Calculated properties

- tetragonal SnIn<sub>2</sub>S [#122]: r2SCAN meta-GGA lowest zone-center optical phonon frequency (negative if imaginary) 42.52 cm-1, mean linear thermal expansivity at room temperature 7.359 10⁻⁶/K, Gruneisen gamma at room temperature 0.746, constant-pressure heat capacity at room temperature 96.00 J/(mol K), entropy at 298.15 K 166.00 J/(mol K)